Simulation summary

Within a learned potential, on a structure that the potential relaxed and DFT didn't, Li3CuOI3 (space group R-3) is found to have a V_MLIP (MLIP-relaxed geometry, not DFT-relaxed) of 24.52 Å^3/atom, an energy of formation ΔEf from a machine-learned interatomic potential at the geometry optimized with that potential rather than DFT of -1.100 eV atom⁻¹ and a MLP-predicted formation energy with respect to competing phases for a structure relaxed by the MLP only, without DFT of 179 meV per atom.
Within a learned potential, on a structure that the potential relaxed and DFT didn't, CsTiTaO5 (cesium titanium tantalum oxide) (space group Pnma) is found to have a V_MLIP (MLIP-relaxed geometry, not DFT-relaxed) of 15.20 Å^3/atom, an energy of formation ΔEf from a machine-learned interatomic potential at the geometry optimized with that potential rather than DFT of -3.051 eV atom⁻¹ and a MLP-predicted formation energy with respect to competing phases for a structure relaxed by the MLP only, without DFT of -8 meV per atom.